DFT results

Q: What does r²SCAN+rVV10 with HSE06 band edges give for the orthorhombic ZnSiN2(010)/tetragonal Zr3GeO8(001) heterojunction?
A: The valence band offset E_v(film) − E_v(substrate) is 1.31 eV and the conduction band offset E_c(film) − E_c(substrate) is 0.47 eV.